First-principles data

Calculations on BaZn2(BO3)2 (P-1) with r2SCAN yield a Fröhlich α (electrons) of 3.71, an electron polaron binding energy E_p of 151 meV, an electron effective mass including polaronic renormalisation of 1.2 m_e, a Fröhlich coupling constant α for holes of 10.2 and an averaged LO-phonon energy E_LO of 38 meV. Calculations on tetragonal zirconium(IV) fluoride with r2SCAN yield a Fröhlich α (electrons) of 6.51 and an averaged LO-phonon energy E_LO of 66 meV. With r²SCAN+rVV10 and r²SCAN, we obtain for α-zirconium nitride iodide a Fröhlich α (electrons) of 1.19, an electron polaron binding energy E_p of 67 meV, an electron effective mass including polaronic renormalisation of 0.71 m_e, a Fröhlich coupling constant α for holes of 1.12, a polaron binding energy for holes of 67 meV and a polaron mass for holes of 0.56 m_e. Calculations on α-aluminum(III) oxide with r2SCAN yield a Fröhlich α (electrons) of 1.62, an electron polaron binding energy E_p of 177 meV, an electron effective mass including polaronic renormalisation of 0.54 m_e, a Fröhlich coupling constant α for holes of 5.34 and an averaged LO-phonon energy E_LO of 107 meV. Calculations on rock-salt magnesium selenide with r2SCAN yield a Fröhlich α (electrons) of 1.20, an electron polaron binding energy E_p of 47 meV, an electron effective mass including polaronic renormalisation of 0.38 m_e, a Fröhlich coupling constant α for holes of 2.19, a polaron binding energy for holes of 88 meV and a polaron mass for holes of 1.5 m_e. With r²SCAN+rVV10 and r²SCAN, we obtain for WO(P2O7) (C2/m) a Fröhlich α (electrons) of 3.41, an electron polaron binding energy E_p of 299 meV and an averaged LO-phonon energy E_LO of 84 meV. Calculations on BaAg2GeF8 (P2/m) with r2SCAN yield a Fröhlich α (electrons) of 4.56, an electron polaron binding energy E_p of 155 meV, an electron effective mass including polaronic renormalisation of 1.7 m_e, a Fröhlich coupling constant α for holes of 17.4 and an averaged LO-phonon energy E_LO of 32 meV. Calculations on caesium sulfamate (P21/c) with r2SCAN yield a Fröhlich α (electrons) of 4.24, an electron polaron binding energy E_p of 122 meV, an electron effective mass including polaronic renormalisation of 1.4 m_e, a Fröhlich coupling constant α for holes of 17.3 and an averaged LO-phonon energy E_LO of 27 meV. With r2SCAN, we obtain for YSc2N3 (P-3m1) a Fröhlich α (electrons) of 0.574, an electron polaron binding energy E_p of 44 meV, an electron effective mass including polaronic renormalisation of 0.26 m_e, a Fröhlich coupling constant α for holes of 0.764, a polaron binding energy for holes of 58 meV and a polaron mass for holes of 0.54 m_e.